First-principles data

With PBEsol, we obtain for VNbTaO₆ (space group P4₂nm) (remark: not the ground state) a unit cell volume of 202.4 Å³, a number of formula units Z of 2 and a volume per atom of 11.25 Å³.